DFT results

Task: estimate the r²SCAN result for ordered Hf₁.₅Ti₀.₅Rh [P4mm].
Answer: colour CIELAB (L*) 81, colour CIELAB (a*) -3, colour CIELAB (b*) 8 and colour CIELAB (C*) 9

Task: estimate the PBEsol result for Nb₄WCr [P4/mmm].
Answer: elastic constant C33 306.0 GPa, elastic constant C44 19.42 GPa, Poisson's ratio (Hill average) 0.412, longitudinal speed of sound in a polycrystal 5.029 km/s, transverse speed of sound in a polycrystal 1.949 km/s and elastic Debye temperature 260.3 K

Task: estimate the r2SCAN+rVV10 result for carbon bisulfide [Cmce].
Answer: distance to the next valence band 0.00 eV

Q: What does r²SCAN give for WMo₂ [I4/mmm]?
A: The absorption of a small sphere in water (400 to 700 nm) is 9.1 μm²/μm³ and the absorption of a small sphere in water (700 to 1350 nm) is 4.9 μm²/μm³.

Q: What does HSE06 give for chalcopyrite-type LiPN₂ (temperature: 300)?
A: The lattice thermal conductivity along c at 300 K by the Boltzmann equation in HSE06 is 46.11 W/(m K).

Q: What does r2SCAN+rVV10 with HSE06 band edges give for Pr-site vanadium in NaPrTe₂ [Fd3̄m] (under the most favorable growth conditions for the defect)?
A: The formation energy with Fermi level in mid gap is 0.82 eV.

Task: estimate the r²SCAN result for InTaTeO₅(TeO₃) [Pca2₁].
Answer: mean Bader basin volume (In) 11.7 Å³, mean Bader basin volume (Ta) 9.1 Å³, mean Bader basin volume (Te) 16.4 Å³ and mean Bader basin volume (O) 13.3 Å³

Q: What does r²SCAN give for Pd₃Cu₂Si [Cmmm]?
A: The plasma frequency is 5.68 eV, the rms Fermi velocity is 7.12 ×10⁵ m/s, the resistivity times mean free path is 11.9 ×10⁻¹⁶ Ω m², the lowest plasma frequency is 4.86 eV, the highest plasma frequency is 6.80 eV and the resistivity times mean free path along best axis is 9.21 ×10⁻¹⁶ Ω m².